We ran r2SCAN, against HSE06's band edges on interstitial H in AgCu2SbSe4 (space group I-42m) and found that its formation energy of interstitial H⁺ at the valence-band top is 1.09 eV.